MgCdZn<sub>2</sub>Te<sub>4</sub> (No. 121); HSE06 with spin-orbit coupling; E<sub>g</sub>,dir − E<sub>g</sub> (HSE06+SOC) 0.00 eV; HSE06 band gap reduction due to spin-orbit coupling 0.30 eV